Calculations on Au2PdPbO4 [I-4m2] with DFT-PBE yield a unit-cell volume (16 atoms) of 233.6 Å³ and a volume per atom of 14.60 Å³.

Calculations on α-tin [Fd-3m, #227] with optB86b-vdW yield a conventional cell volume of 286.9 Å³ and a number of atoms in the cell of 8.

Calculations on Ti2CN [Pmma, #51] with DFT (r2SCAN) yield a unit cell volume (32 atoms) of 313.3 Å³ and a volume per atom of 9.790 Å³.

Calculations on TiO2(B) [C2/m] with AM05 yield a volume of the unit cell (Z = 8) of 285.6 Å³.

With r2SCAN+rVV10, we obtain for CsSbS2 [P2_1/c, #14] a cell volume V (Z = 4) of 514.1 Å³.

Calculations on Sc3CuSn3 [C2/m] with DFT (r2SCAN) yield a unit cell volume (28 atoms) of 609.0 Å³.

With DFT (r2SCAN), we obtain for Nb2TaMo [Cmm2, #35] a volume of the unit cell of 139.0 Å³, a number of atoms in the cell of 8 and a volume per atom of 17.37 Å³.

Calculations on Sc4CuAgGa2 [R-3m] with DFT (r2SCAN) yield a unit cell volume (hexagonal axes, Z = 3) of 447.4 Å³.

With MACE-MPA-0 (machine-learned potential), we obtain for FeCoPt [I4mm] a cell volume of 78.78 Å³ and a number of atoms in the cell of 6.

With r2SCAN+rVV10, we obtain for MoReS6 [P4/m, #83] a unit cell volume of 163.2 Å³ and a number of atoms in the cell of 8.

Calculations on Sr3Ga2Si [Pnma] with DFT (r2SCAN) yield a conventional cell volume (Z = 4) of 731.0 Å³.

Calculations on TlCoF3 [P4/mmm, #123] with optB86b-vdW yield a volume of the unit cell (5 atoms) of 69.87 Å³.

Calculations on Rb3NiO2 [P42/mnm] with r2SCAN+rVV10 yield a unit cell volume of 280.2 Å³ and a number of atoms in the cell of 12.

With optB88-vdW, we obtain for Ti2Ag [I4/mmm, #139] a unit-cell volume of 102.7 Å³ and a number of atoms in the cell of 6.

With DFT (r2SCAN), we obtain for Cu5RuO4 [P-1, #2] a unit cell volume (Z = 8) of 930.4 Å³.

With DFT (r2SCAN), we obtain for SrRu2Ge2 [I4/mmm, #139] a unit cell volume (10 atoms) of 193.0 Å³ and a volume per atom of 19.30 Å³.

With DFT-PBEsol, we obtain for manganese sulfide (MnS) [I-4m2, #119] a unit-cell volume (4 atoms) of 76.95 Å³.

Calculations on LaRh2As [Cmcm, #63] with DFT (r2SCAN) yield a unit cell volume of 310.7 Å³ and a number of atoms in the cell of 16.

With DFT (r2SCAN), we obtain for InGa2BP4 [R3m] a unit cell volume (hexagonal axes, Z = 3) of 465.7 Å³.

Calculations on KRb2SnPbCl8 [P-1, #2] with MACE-MPA-0 (machine-learned potential) yield a cell volume V of 579.7 Å³ and a number of atoms in the cell of 13.

With r2SCAN+rVV10, we obtain for Y2GaSi [P2_1/m, #11] a unit cell volume (Z = 2) of 180.7 Å³.

With DFT-PBEsol, we obtain for Lu2ScAgO6 [P-1] a unit cell volume (10 atoms) of 122.0 Å³.

Calculations on Mg6La4LiAg [Fmm2] with BEEF-vdW yield a unit-cell volume of 1332 Å³ and a number of atoms in the cell of 48.

With DFT-PBEsol, we obtain for MgZnS2 [R3m] a volume of the unit cell (hexagonal axes) of 499.7 Å³ and a number of formula units Z of 6.

Calculations on V4Nb4Mo [I4/mmm, #139] with DFT-PBEsol yield a unit-cell volume (Z = 2) of 274.1 Å³.

With r2SCAN+rVV10, we obtain for NiAs2S4 [C2/m, #12] a cell volume (Z = 4) of 583.8 Å³.

Calculations on ScCuAl2 [C2/m] with r2SCAN+SOC yield a cell volume of 129.0 Å³, a number of atoms in the cell of 8 and a volume per atom of 16.13 Å³.

Calculations on NiPtS2 [P2/m] with r2SCAN+rVV10 yield a unit cell volume of 250.9 Å³, a number of formula units Z of 4 and a volume per atom of 15.68 Å³.

Calculations on Sc3B5As7P [Pm, #6] with PET-OMat-S (machine-learned potential) yield a conventional cell volume (16 atoms) of 275.3 Å³ and a volume per atom of 17.20 Å³.

With DFT (r2SCAN), we obtain for Ni3Cu2Al5 [Cmmm, #65] a conventional cell volume (Z = 2) of 243.2 Å³.

Calculations on Al3GaSbAs3 [R3m, #160] with GFN1-xTB (tight binding) yield a conventional cell volume (hexagonal axes) of 555.2 Å³ and a number of formula units Z of 3.

With DFT-PBE, we obtain for Nb7Sb [Im-3m, #229] a volume of the conventional unit cell (Z = 2) of 294.7 Å³ and a volume per atom of 18.42 Å³.